MoAl5 (space group No. 167) | DFT (LDA) | volume of the unit cell (hexagonal axes): 534.5 Å³ | number of formula units Z: 6 | volume per atom: 14.85 Å³
bismuth (Bi) (space group No. 229) | r²SCAN+SOC | volume of the unit cell (2 atoms): 64.02 Å³ | volume per atom: 32.01 Å³
Zr2MoRe2Os (space group Cmcm) | DFT (r2SCAN) | volume of the unit cell (Z = 4): 419.0 Å³
La5Si2As2 (space group No. 64) | r²SCAN+rVV10 | volume of the unit cell: 996.8 Å³ | number of formula units Z: 4
Pd9SnPb2 (space group No. 164) | DFT (r2SCAN) | volume of the unit cell (Z = 1): 200.0 Å³
TaNb4W (space group C2/m) | DFT (PBEsol) | volume of the unit cell (Z = 2): 205.9 Å³
In2Al2PSb3 (space group No. 156) | hybrid DFT (HSE06) | volume of the unit cell: 237.5 Å³ | number of atoms in the cell: 8
EuCa3Zn2 (space group No. 99) | hybrid DFT (HSE06) | volume of the unit cell (Z = 1): 193.1 Å³
Cd2Sb2O7 (space group Fd-3m) | DFT (PBEsol) | volume of the unit cell (88 atoms): 1101 Å³ | volume per atom: 12.51 Å³
TaW3Cu2 (space group Cmmm) | PET-MAD-S 1.6 (machine-learned potential) | volume of the unit cell (12 atoms): 179.1 Å³
TaWSi3P (space group No. 38) | DFT (r2SCAN) | volume of the unit cell (12 atoms): 165.6 Å³ | volume per atom: 13.80 Å³
CuFeCoSn2 (space group No. 51) | vdW-DF2 | volume of the unit cell: 173.0 Å³ | number of atoms in the cell: 10
Zn2GeSe4 (space group I-4) | hybrid DFT (HSE06) | volume of the unit cell: 338.8 Å³ | number of formula units Z: 2
RuCuAl4 (space group No. 123) | MACE-MPA-0 (machine-learned potential) | volume of the unit cell (6 atoms): 99.58 Å³
MgPd2Ga (space group No. 63) | r²SCAN+SOC | volume of the unit cell (16 atoms): 239.2 Å³ | volume per atom: 14.95 Å³
trimanganese silicide (Mn3Si) (space group No. 225) | DFT (PBEsol) | volume of the unit cell: 170.9 Å³ | number of formula units Z: 4 | volume per atom: 10.68 Å³
Zn2ZrO4 (space group Imma) | DFT (PBEsol) | volume of the unit cell (Z = 4): 328.9 Å³
Sc4PdPt3Zn2 (space group No. 8) | MACE-MPA-0 (machine-learned potential) | volume of the unit cell (Z = 2): 367.5 Å³
Cu2CoGaSe4 (space group No. 121) | MACE-MPA-0 (machine-learned potential) | volume of the unit cell (16 atoms): 346.5 Å³
Li2NiGa3 (space group No. 164) | DFT (r2SCAN) | volume of the unit cell (6 atoms): 78.48 Å³
RbMnSn2I8 (space group P-1) | r²SCAN+U+rVV10 | volume of the unit cell (24 atoms): 952.1 Å³ | volume per atom: 39.67 Å³
Ga4Br7 (space group No. 166) | DFT (r2SCAN) | volume of the unit cell (hexagonal axes): 2109 Å³ | number of atoms in the cell: 66 | volume per atom: 31.96 Å³
BaMgCdBi2 (space group No. 156) | r²SCAN+rVV10 | volume of the unit cell: 169.1 Å³ | number of atoms in the cell: 5 | volume per atom: 33.83 Å³
BaFeSb2O6 (space group No. 146) | DFT (r2SCAN) | volume of the unit cell (hexagonal axes): 487.7 Å³ | number of formula units Z: 3 | volume per atom: 16.26 Å³